{"compound": "C12H12CdN4O5S", "space_group": "P-1, triclinic", "method": "r²SCAN+rVV10", "volume of the conventional unit cell [Å³]": 749.0, "number of atoms in the cell": 70, "volume per atom [Å³]": 10.70}
{"compound": "RuIrSb2", "space_group": "P21/m, monoclinic", "method": "r²SCAN+rVV10", "cell volume V (8 atoms) [Å³]": 148.0}
{"compound": "SnSi3", "space_group": "P-4m2, tetragonal", "method": "DFT (r2SCAN)", "unit cell volume [Å³]": 93.52, "number of formula units Z": 1}
{"compound": "SrHgIn2Ge", "space_group": "I4mm, tetragonal", "method": "PET-MAD-S 1.6 (machine-learned potential)", "volume of the unit cell (Z = 2) [Å³]": 262.3}
{"compound": "TiSn3S8", "space_group": "R-3m, rhombohedral", "method": "GAM", "unit-cell volume (hexagonal axes, 36 atoms) [Å³]": 857.2}
{"compound": "HfTa2Nb2", "space_group": "C2/m, monoclinic", "method": "DFT (PBEsol)", "cell volume V [Å³]": 182.8, "number of formula units Z": 2}
{"compound": "ZrTiSe4", "space_group": "P-3m1, trigonal", "method": "DFT (LDA)", "conventional cell volume (6 atoms) [Å³]": 131.1}
{"compound": "alpha-antimony telluride", "method": "DFT (PBEsol)", "unit cell volume (hexagonal axes) [Å³]": 472.5, "number of formula units Z": 3}
{"compound": "MnPt9Au2", "space_group": "P4/mmm, tetragonal", "method": "DFT (PBEsol)", "unit cell volume (Z = 1) [Å³]": 181.7, "volume per atom [Å³]": 15.14}
{"compound": "titanium orthosilicate", "space_group": "Fmmm, orthorhombic", "method": "SevenNet-0 (machine-learned potential)", "unit-cell volume (Z = 8) [Å³]": 1034, "volume per atom [Å³]": 21.55}
{"compound": "SiGe3C6", "space_group": "Cm, monoclinic", "method": "GFN1-xTB (tight binding)", "cell volume [Å³]": 220.7, "number of formula units Z": 2}
{"compound": "Cd5SeTe4", "space_group": "Imm2, orthorhombic", "method": "DFT (PBEsol)", "unit-cell volume [Å³]": 657.3, "number of formula units Z": 2}